Simulation summary

formula; space group; case; method; remark; result
chalcopyrite silver aluminum telluride; -; biaxial ε∥ = -0.8%, (110) plane; r²SCAN+D3(BJ); -; "E(ε) − E(0) 0.949 meV/atom; mean in-plane stress σ∥ (positive = tensile) -0.628 GPa"
A15 Nb3Si; -; (111) biaxial strain, ε∥ = +2.4%, ε⊥ = 0; PET-OMat-S (machine-learned potential); -; "E(ε) − E(0) 21.90 meV/atom; mean in-plane stress σ∥ (positive = tensile) 8.179 GPa"
Ba2LaRuO6; R-3; uniaxial [0001] strain of +3%, laterally clamped; hybrid DFT (HSE06); doubtful: two programs disagree under PBEsol; E(ε) − E(0) 6.373 meV/atom
AgHSe; Aem2; biaxial ε∥ = +2%, (100) plane; r²SCAN+D3(BJ); -; "E(ε) − E(0) 1.248 meV/atom; mean in-plane stress σ∥ (positive = tensile) 0.471 GPa"
CaSn2; P-3m1; +4.5% uniaxial strain along [11-20], other dimensions held; LAK; doubtful; E(ε) − E(0) 10.20 meV/atom
rocksalt strontium oxide; Fm-3m; -0.5% uniaxial deformation along [110]; DFT (PBEsol); -; "E(ε) − E(0) 0.206 meV/atom; stress along the uniaxial loading direction (positive for tension) -0.723 GPa"
3R-WS2; R3m; +2.4% uniaxial strain along [1-100]; DFT-LDA; -; "E(ε) − E(0) 7.153 meV/atom; stress along the uniaxial loading direction (positive for tension) 5.558 GPa"
CoPtCu5; R3m; biaxial ε∥ = +1.2%, (0001) plane; DFT (PBEsol); doubtful; E(ε) − E(0) 4.119 meV/atom
Be4Si3CN8; C2; -2.4% uniaxial deformation along [001]; PET-OMAD-S (machine-learned potential); -; "E(ε) − E(0) 6.951 meV/atom; stress along the uniaxial loading direction (positive for tension) -11.63 GPa"
PtSBr2; P2_1/m; biaxial ε∥ = -1%, (100) plane; DFT-LDA; -; "E(ε) − E(0) 0.872 meV/atom; mean in-plane stress σ∥ (positive = tensile) -0.622 GPa"
CaMgTe2; R-3m; biaxial ε∥ = -1.2%, (0001) plane; DFT (PBEsol); -; "E(ε) − E(0) 2.178 meV/atom; mean in-plane stress σ∥ (positive = tensile) -1.037 GPa"
Ruddlesden-Popper strontium orthostannate; I4/mmm; -3% uniaxial deformation along [110]; PET-OMAD-S (machine-learned potential); -; "E(ε) − E(0) 6.298 meV/atom; stress along the uniaxial loading direction (positive for tension) -4.613 GPa"
L10 CoPt; P4/mmm; +0.5% uniaxial strain along [001]; EAM (force field); -; "E(ε) − E(0) 0.088 meV/atom; stress along the uniaxial loading direction (positive for tension) 0.444 GPa"
M'-YTaO4; P2/c; -1.5% biaxial strain in the (010) plane, other dimensions held; CHGNet 0.3.0 (machine-learned potential); -; "E(ε) − E(0) 6.499 meV/atom; mean in-plane stress σ∥ (positive = tensile) -5.499 GPa"
C4H9N; P21/c; +2.25% shear strain between [100] and [010]; HSE06+D3; -; "E(ε) − E(0) 0.092 meV/atom; shear component of the stress tensor 0.140 GPa"
Mn3Ni5; Cmmm; -2% uniaxial strain along [010]; MEAM (force field); doubtful: it relaxed to a cell whose proportions differ from the given one's by over 8%; "E(ε) − E(0) 1.742 meV/atom; stress along the uniaxial loading direction (positive for tension) -2.365 GPa"
In3BN2P2; P3m1; (0001) biaxial strain, ε∥ = -3.6%, ε⊥ = 0; PET-OMAD-S (machine-learned potential); -; "E(ε) − E(0) 31.52 meV/atom; mean in-plane stress σ∥ (positive = tensile) -8.982 GPa"
Sc2HfCu; P4/mmm; -1% uniaxial deformation along [001]; MACE-MPA-0 (machine-learned potential); -; "E(ε) − E(0) 0.479 meV/atom; stress along the uniaxial loading direction (positive for tension) -0.823 GPa"
Sb2S2Se; R-3m; -2.25% biaxial strain in the (0001) plane; r²SCAN+D3(BJ); doubtful; E(ε) − E(0) 8.894 meV/atom
Au3Ag2; C2/m; biaxial ε∥ = +2.4%, (001) plane; hybrid DFT (HSE06); doubtful; E(ε) − E(0) 6.533 meV/atom
zirconium germanate; P4/nbm; biaxial ε∥ = -1%, (001) plane; r²SCAN+D3(BJ); -; "E(ε) − E(0) 3.005 meV/atom; mean in-plane stress σ∥ (positive = tensile) -4.767 GPa"
rutile tin dioxide; P4_2/mnm; (100) biaxial strain, ε∥ = +1.5%, ε⊥ = 0; DFT (r2SCAN); -; "E(ε) − E(0) 8.162 meV/atom; mean in-plane stress σ∥ (positive = tensile) 6.979 GPa"
CsHBr2; I4/mcm; shear strain of +1.5% between the [110] and [001] directions; DFT (r2SCAN); -; "E(ε) − E(0) 0.116 meV/atom; shear component of the stress tensor 0.072 GPa"
MoCo4Al5; P4/mmm; biaxial ε∥ = +1.2%, (001) plane; PET-OMat-S (machine-learned potential); -; "E(ε) − E(0) 2.279 meV/atom; mean in-plane stress σ∥ (positive = tensile) 2.488 GPa"
YScO4; Cm; (010) biaxial strain, ε∥ = +2%, ε⊥ = 0; DFT-LDA; -; "E(ε) − E(0) 11.09 meV/atom; mean in-plane stress σ∥ (positive = tensile) 7.669 GPa"
stannite Cu2HgGeS4; -; -2% uniaxial deformation along [100]; DFT (r2SCAN); -; "E(ε) − E(0) 1.240 meV/atom; stress along the uniaxial loading direction (positive for tension) -0.983 GPa"
Ta4FeP; P4/mcc; biaxial ε∥ = +2.4%, (001) plane; SevenNet-l3i5 (machine-learned potential); -; "E(ε) − E(0) 10.50 meV/atom; mean in-plane stress σ∥ (positive = tensile) 4.606 GPa"
Co2Pt2Cu3; C2/m; biaxial ε∥ = -0.75%, (001) plane; EAM (force field); -; "E(ε) − E(0) 1.091 meV/atom; mean in-plane stress σ∥ (positive = tensile) -1.930 GPa"
In7GaP5Sb3; R3m; +0.75% biaxial strain in the (0001) plane; MACE-MPA-0+D3(BJ) (machine-learned potential); -; "E(ε) − E(0) 1.042 meV/atom; mean in-plane stress σ∥ (positive = tensile) 0.784 GPa"
mercuric oxide; P3_221; uniaxial [0001] strain of +2.4%, laterally clamped; rVV10; -; "E(ε) − E(0) 2.080 meV/atom; stress along the uniaxial loading direction (positive for tension) 1.603 GPa"
Ge3Si; Pmma; biaxial ε∥ = -3%, (010) plane; Tersoff (force field); -; "E(ε) − E(0) 24.21 meV/atom; mean in-plane stress σ∥ (positive = tensile) -6.157 GPa"
TiPtNiZn; I-4m2; uniaxial [100] strain of -2.25%, laterally clamped; hybrid DFT (HSE06); -; "E(ε) − E(0) 4.941 meV/atom; stress along the uniaxial loading direction (positive for tension) -5.336 GPa"